{"compound": "LiGaSi2O6", "space_group": "No. 14", "method": "DFT (r2SCAN)", "electric field gradient (EFG) Vzz at lithium nuclei [×10²¹ V/m²]": -0.11, "EFG asymmetry (Li)": 0.47, "absolute value of eQV_zz/h at the lithium nucleus [MHz]": 0.106, "Li NQR frequency ν_NQR (highest line) [MHz]": 0.055, "electric field gradient (EFG) Vzz at gallium nuclei [×10²¹ V/m²]": -1.23, "EFG asymmetry (Ga)": 0.61}
{"compound": "Mg2Zr4Ti", "space_group": "No. 65", "method": "DFT (r2SCAN)", "electric field gradient (EFG) Vzz at magnesium nuclei [×10²¹ V/m²]": -0.88, "EFG asymmetry (Mg)": 0.92, "absolute value of eQV_zz/h at the magnesium nucleus [MHz]": 4.24, "Mg NQR frequency ν_NQR (highest line) [MHz]": 1.14, "electric field gradient (EFG) Vzz at titanium nuclei [×10²¹ V/m²]": 0.57, "EFG asymmetry (Ti)": 0.15}
{"compound": "Ba3AgSn", "space_group": "P21/m", "method": "DFT (r2SCAN)", "electric field gradient (EFG) Vzz at silver nuclei [×10²¹ V/m²]": -12.6, "EFG asymmetry (Ag)": 0.55, "electric field gradient (EFG) Vzz at tin nuclei [×10²¹ V/m²]": -5.86, "EFG asymmetry (Sn)": 0.47}
{"compound": "Ba2ScAs2", "space_group": "No. 72", "method": "r2SCAN+rVV10", "electric field gradient (EFG) Vzz at barium nuclei [×10²¹ V/m²]": -6.44, "EFG asymmetry (Ba)": 0.25, "absolute value of eQV_zz/h at the barium nucleus [MHz]": 36.7, "Ba NQR frequency ν_NQR (highest line) [MHz]": 18.5, "electric field gradient (EFG) Vzz at scandium nuclei [×10²¹ V/m²]": -3.40, "EFG asymmetry (Sc)": 0.34}
{"compound": "Ti4Ta2Au3C3", "space_group": "No. 15", "method": "DFT (r2SCAN)", "electric field gradient (EFG) Vzz at tantalum nuclei [×10²¹ V/m²]": 10.0, "absolute value of eQV_zz/h at the tantalum nucleus [MHz]": 768, "Ta NQR frequency ν_NQR (highest line) [MHz]": 164}
{"compound": "ScFe2C2", "space_group": "Fddd", "method": "DFT (r2SCAN)", "electric field gradient (EFG) Vzz at carbon nuclei [×10²¹ V/m²]": -1.91, "EFG asymmetry (C)": 0.75}
{"compound": "Sc8Ga2Al", "space_group": "Immm", "method": "DFT (r2SCAN)", "electric field gradient (EFG) Vzz at gallium nuclei [×10²¹ V/m²]": 4.56, "EFG asymmetry (Ga)": 0.99, "absolute value of eQV_zz/h at the gallium nucleus [MHz]": 18.8, "Ga NQR frequency ν_NQR (highest line) [MHz]": 10.9, "electric field gradient (EFG) Vzz at aluminum nuclei [×10²¹ V/m²]": -0.70, "EFG asymmetry (Al)": 0.02}
{"compound": "Y3AsSe6", "space_group": "No. 36", "method": "r2SCAN+rVV10", "electric field gradient (EFG) Vzz at arsenic nuclei [×10²¹ V/m²]": -4.26, "EFG asymmetry (As)": 0.56, "absolute value of eQV_zz/h at the arsenic nucleus [MHz]": 32.0, "As NQR frequency ν_NQR (highest line) [MHz]": 16.8}